Simulation summary

| Crystal | Space group | System | Method | Result |
|---|---|---|---|---|
| BaBeSi | P6_3/mmc | compare: mixture | DFT-LDA | volume V calculated within the local density approximation (LDA) 22.63 Å³ per atom; formation energy in the local density approximation -0.195 eV/atom |
| Na7(HPO4)2(PO4) | Pmn2_1 | - | r2SCAN meta-GGA | mean atomic volume 12.7 Å³ per atom |
| PtPdAuIn | Pmm2 | +1% biaxial strain in the (001) plane | DFT (PBE) | DOS near E_F (about ±0.2 eV) 0.300 states/eV per atom; Fermi-surface average of v_F 8.027 10⁵ m/s; E_strained − E_unstrained 2.176 meV atom⁻¹; avg. in-plane stress (+ = tension) 1.958 GPa |
| La2ScAlO6 (11-20) surface | R-3 | against: InP | HSE06, with the vacuum from r2SCAN | surface ionization potential from the HSE06 hybrid functional 7.10 eV; surface electron affinity χ calculated with HSE06 1.04 eV |
| GeSe | Cmcm | - | r2SCAN+rVV10 | net magnetic moment μ 0.00 Bohr magnetons per atom |
| FrPdF3 | R-3m | - | HSE06 hybrid DFT | formation energy from the elements -1.97 eV/atom |
| PbSnI6 | R3 | sheet, thickness 1 layer | PBE+D3 | energy of cleavage 0.19 J m-2 |
| InGeI3 | Pnma | - | r2SCAN+rVV10 | mean atomic volume 35.9 Å³ per atom |